DFT results

We ran r²SCAN on In3GaAsSb3 in R3m and found that its conventional cell volume (hexagonal axes) is 766.4 Å³, its number of atoms in the cell is 24 and its volume per atom is 31.93 Å³.
We ran PBEsol on Sc4TiTe3 in Pm-3m and found that its conventional cell volume is 193.3 Å³ and its number of atoms in the cell is 8.
We ran PET-MAD-S 1.6+D3(BJ) (machine-learned potential) on SnSSe in Cm and found that its conventional cell volume is 441.7 Å³ and its number of atoms in the cell is 18.
When Al4As3P in P-43m is calculated with PET-OMat-S (machine-learned potential), the conventional cell volume is 182.7 Å³ and the number of atoms in the cell is 8.
We ran r2SCAN+D4 on Ba2In2O5 in I-42m and found that its conventional cell volume is 310.6 Å³ and its number of atoms in the cell is 18.
When Tl2Se3 in C2/c is calculated with r2SCAN+rVV10, the conventional cell volume is 551.4 Å³ and the number of formula units Z is 4.
We ran r2SCAN+rVV10 on Nb2SiO7 in P4/mbm and found that its conventional cell volume is 244.0 Å³ and its number of atoms in the cell is 20.
When hcp Ru in P6_3/mmc is calculated with PBE, the conventional cell volume (2 atoms) is 27.51 Å³.
When Mg3Cd4Se7 in R3m is calculated with r²SCAN, the conventional cell volume (hexagonal axes) is 1166 Å³ and the number of formula units Z is 3.
When Au2C in P4_2/mnm is calculated with PBEsol, the conventional cell volume (Z = 2) is 91.19 Å³ and the volume per atom is 15.20 Å³.
When TiSnS4 in Cmmm is calculated with MACE-MPA-0 (machine-learned potential), the conventional cell volume is 258.3 Å³ and the number of formula units Z is 2.
We ran PBEsol on Ti2InGa in P4/mmm and found that its conventional cell volume (4 atoms) is 67.12 Å³.
We ran r2SCAN+SOC on BaSrCa2Zn in P4/mmm and found that its conventional cell volume (5 atoms) is 225.0 Å³.
We ran PBEsol on Sn3Ge8Pb in P3m1 and found that its conventional cell volume is 325.0 Å³, its number of formula units Z is 1 and its volume per atom is 27.08 Å³.
We ran LDA on SrTl in Pm-3m and found that its conventional cell volume (2 atoms) is 61.75 Å³.
When Al4As3Sb in Cm is calculated with PBEsol, the conventional cell volume is 390.7 Å³, the number of formula units Z is 2 and the volume per atom is 24.42 Å³.